Simulation summary

We ran r2SCAN meta-GGA on the (111) face of Mn₂Fe₂₁B₆ (manganese iron boride) (Fm-3m, #225) (remark: on (111), next to Fe and Mn) and found that its r2SCAN dissociative adsorption energy of H₂ (adjacent fragments) is -1.38 eV.